[r2SCAN] Na2Np2HfS6 (C2/m): effective density of valence states at 300 K = 5.1e+19 per cm³, distance to the next valence band of its spin = 0.00 eV, distance to the valence top of the other spin = 2.02 eV
[r2SCAN] Ca5Zn2Bi (I4/mcm): resistivity times mean free path along worst axis = 43.6 ×10⁻¹⁶ Ω m², spin polarisation of current = -22 %
[r2SCAN] TiZrMo4 (F-43m): density = 8.262 g/cm³, mean distance to the nearest neighbour = 2.799 Å, lattice constant a = 7.491 Å, mean distance from the Ti site to its 16 nearest neighbours = 3.140 Å
[r2SCAN] CaSiN2 (I-42d): density = 3.34 g/cm³, energy above competing phases = 17 meV/atom, cohesive energy = 5.51 eV/atom
[r2SCAN] M-SmTaO4: bulk modulus = 157 GPa
[HSE06] GaOBr (Pca21): calculated band gap = 3.30 eV
[r2SCAN] YbPtSi (Pnma): permittivity at 633 nm (ε1) = -1.3, permittivity at 633 nm (ε2) = 12
[r2SCAN] Cu3BSe4 (I-42m): daylight through a 10 nm film = 89 %, width of hyperbolic range = 0.00 eV, mean interband ε2 from 800 to 2500 nm = 20